First-principles data

Cr2GaC (P63/mmc)
functional: vdW-DF-cx
modulus of elasticity in shear (isotropic): 125 GPa
Young's modulus of a randomly oriented polycrystal: 307 GPa
Poisson coefficient ν in the isotropic approximation: 0.225
stiffness matrix element C11: 333 GPa
stiffness matrix element C12: 81.4 GPa
stiffness matrix element C13: 127 GPa

rock-salt SrTe (Fm-3m)
functional: HSE06 hybrid DFT
modulus of elasticity in shear (isotropic): 21.7 GPa
Young's modulus of a randomly oriented polycrystal: 53.7 GPa
Poisson coefficient ν in the isotropic approximation: 0.238
stiffness matrix element C11: 79.6 GPa
stiffness matrix element C12: 11.5 GPa
stiffness matrix element C13: 11.5 GPa